DFT (r2SCAN) gives ScZrIrPt [F$\bar{4}$3m, #216] an absorption cross section per particle volume (C$_{abs}$/V) for a small sphere immersed in water, 400 to 700 nm of 23 μm²/μm³ and an absorption cross section per particle volume (C$_{abs}$/V) for a small sphere immersed in water, 700 to 1350 nm of 4.8 μm²/μm³. r2SCAN + spin-orbit coupling predicts that electrons in the conduction band of LiGe [I4$_{1}$/a, #88] (remark: The undoped crystal's own electrons and holes change the coefficient by 10 μV/K or more up to 10²⁰ per cm³ at 300 K, up to 10²¹ at 600 K and up to 10²¹ at 900 K, and the second set's often at heavier doping and lower temperature too. Those values, of which some even have their sign reversed, hang on the overlap, and on giving electrons and holes the same relaxation time. r2SCAN can close a real gap. HSE06 gives these bands no gap) has a peak relaxation-time-normalized power factor at room temperature of 11 ×10¹⁰ W/(m K² s), a peak relaxation-time-normalized power factor at 600 K of 26 ×10¹⁰ W/(m K² s) and a peak relaxation-time-normalized power factor at 900 K of 34 ×10¹⁰ W/(m K² s). r2SCAN+rVV10 gives NaTl$_{2}$In$_{3}$Br$_{6}$ [C2/m, #12] a Tl 6s PDOS per atom integrated over occupied states of 1.9, a thallium 6s band centre (filled states only, valence band top at zero) of -4.24 eV, a Tl 6p PDOS per atom integrated over occupied states of 0.9, an In 5s PDOS per atom integrated over occupied states of 1.9, an indium 5s band centre (filled states only, valence band top at zero) of -2.54 eV and an In 5p PDOS per atom integrated over occupied states of 0.9. r2SCAN+rVV10 with HSE06 band edges predicts that cubic YMg(110)/monoclinic Cu$_{2}$GeSe$_{3}$(010) (remark: this method failed a lab check: a barrier's change between two metals on one substrate) has a Schottky barrier height for electrons of -0.08 eV and a Schottky barrier height for holes of 0.56 eV.